Co2(CO3)Br2 [C2]; r2SCAN+rVV10; magnetic moment 0.00 μB per atom
Ti2CN [P4/nmm], (2,2) superlattice; r2SCAN; phonon-limited resistivity at 300 K 16.5 μΩ cm
ordered PbZr0.5Hf0.5O3 [Amm2]; PBEsol; formation energy -2.55 eV per atom
TiMoCu2 [P4mm]; PBEsol; lowest optical phonon at the zone centre (negative if imaginary) 132.1 cm⁻¹
L12 Pt3In [Pm-3m]; PBEsol (remark: without LO-TO splitting); highest zone-center phonon 187 cm⁻¹
TiCuAl2 [P4/mmm]; PET-MAD-S 1.6 (machine-learned potential); volume 14.4 Å³ per atom
CsBa3Si4 [P21/m]; PBE; density 4.07 g/cm³; energy above competing phases 88 meV/atom; cohesive energy 3.36 eV/atom; states at Fermi level 0.45 per eV per atom
TlCdI2Cl [Cmcm], non-spin-polarized; r2SCAN; shear modulus 10 GPa; Young's modulus 26 GPa
KMoSbO6 [Ima2]; r2SCAN; density 4.20 g/cm³; energy above competing phases -7 meV/atom; cohesive energy 4.85 eV/atom
ordered Cd0.5Zn0.5SiAs2 [P2221]; r2SCAN+rVV10; magnetic moment 0.00 μB per atom
KNaO [Cmcm]; GW (G₀W₀@HSE06); calculated band gap 4.13 eV
B2 ScAu; r2SCAN; bulk modulus 117 GPa
KCdPS4 [I-4]; r2SCAN+rVV10; density-of-states mass of the electrons 0.67 mₑ; electron mass in the lightest direction 0.54 mₑ; electron mass in the heaviest direction 0.76 mₑ; electrons' distance to the next band at their edge 1.46 eV; density-of-states mass of the holes 0.88 mₑ; hole mass in the lightest direction 0.78 mₑ
ScMoO4 [C2/m]; r2SCAN+rVV10; static dielectric constant 103.1
niobium(V) oxide [Pbam], ε_[010] = -0.5%, uniaxial; HSE06; calculated band gap 4.00 eV; vs measured: unstrained Nb2O5 (U3O8 type): band gap 3.3 eV
CdIn3Sb4 [P-43m]; linear response in PBEsol; electron-phonon coupling λ 0.33